First-principles data

Within rVV10, Ga3Rh [P4_2/mnm] is found to have a cell volume V (Z = 4) of 296.2 Å³.
Within PBEsol, Bi2O6PbSn [P4/mmm] is found to have a cell volume V of 160.0 Å³, a number of formula units Z of 1 and a volume per atom of 16.00 Å³.
Bi9Cu2Li [P3m1] was studied in r2SCAN+rVV10, where its cell volume V (Z = 1) equals 359.8 Å³.
Within r2SCAN, cubic antiperovskite Ca3GeO [Pm-3m] is found to have a cell volume V of 104.1 Å³ and a number of atoms in the cell of 5.
Hf2TiNb3O9N3 [P21] was studied in HSE06, where its cell volume V equals 389.9 Å³, its number of atoms in the cell equals 36 and its volume per atom equals 10.83 Å³.
Within SevenNet-l3i5+D3(BJ) (machine-learned potential), Br2H2Hf2SeTe [Pm] is found to have a cell volume V of 151.6 Å³ and a number of atoms in the cell of 8.
B3Co4 [C2/c] was studied in PET-OMat-S (machine-learned potential), where its cell volume V equals 231.6 Å³, its number of atoms in the cell equals 28 and its volume per atom equals 8.271 Å³.
Within r2SCAN, NbO4Ti [Cmmm] is found to have a cell volume V (12 atoms) of 133.7 Å³ and a volume per atom of 11.14 Å³.
Ba8O24Pb2Sb3Sn3 [Pm-3m] was studied in r2SCAN, where its cell volume V (40 atoms) equals 600.8 Å³ and its volume per atom equals 15.02 Å³.
Within MACE-MPA-0+D3(BJ) (machine-learned potential), C22H19NOSe [P1] is found to have a cell volume V (Z = 1) of 474.3 Å³.
InGaMgO4 [R3m] was studied in PBE, where its cell volume V (hexagonal axes, 21 atoms) equals 253.6 Å³.
Within r2SCANh, LaN6W2Y [Pc] is found to have a cell volume V of 249.6 Å³ and a number of formula units Z of 2.
Within r2SCAN+rVV10, Nb3S2 [I4/mmm] is found to have a cell volume V (10 atoms) of 172.3 Å³.
ZnZrN2 [R-3m] was studied in HSE06, where its cell volume V (hexagonal axes, Z = 3) equals 135.4 Å³ and its volume per atom equals 11.28 Å³.
Within r2SCAN, CuAuLi8 [I41/a] is found to have a cell volume V of 638.6 Å³ and a number of atoms in the cell of 40.
Ge2IrNi [P2_1/c] was studied in PET-OMat-S (machine-learned potential), where its cell volume V (16 atoms) equals 236.5 Å³.
Within r2SCAN+rVV10, GaIO6Zn [P312] is found to have a cell volume V of 90.81 Å³ and a number of formula units Z of 1.
Mg2C3 (magnesium sesquicarbide) [C2/m] was studied in vdW-DF2, where its cell volume V equals 113.0 Å³ and its number of formula units Z equals 2.
Within r2SCAN+rVV10, Ce3SbAs2 [Immm] is found to have a cell volume V of 355.9 Å³, a number of atoms in the cell of 12 and a volume per atom of 29.66 Å³.
Within sX-LDA, In2Ir [Fm-3m] is found to have a cell volume V of 247.3 Å³, a number of atoms in the cell of 12 and a volume per atom of 20.61 Å³.
Within r2SCAN+rVV10, LiNbS2 [R3m] is found to have a cell volume V (hexagonal axes, 12 atoms) of 188.2 Å³ and a volume per atom of 15.68 Å³.
Within HSEsol, Cu2HgSnSTe3 [Cm] is found to have a cell volume V (16 atoms) of 431.3 Å³ and a volume per atom of 26.96 Å³.
CaNi4S8 [R-3m] was studied in PBE (remark: not the ground state), where its cell volume V (hexagonal axes, 39 atoms) equals 788.0 Å³.
Within HSE06, Al2Mo3Nb3 [R32] is found to have a cell volume V (hexagonal axes, 24 atoms) of 384.3 Å³.